Calculated properties

* Ni3P2Se8 (space group P-3m1): r2SCAN+rVV10 entropy of lattice vibrations at 50 K 68 J/(mol K), entropy of lattice vibrations at 100 K 170 J/(mol K), entropy of lattice vibrations at 200 K 332 J/(mol K), entropy of lattice vibrations at 298 K 445 J/(mol K), entropy of lattice vibrations at 600 K 660 J/(mol K), entropy of lattice vibrations at 1000 K 823 J/(mol K)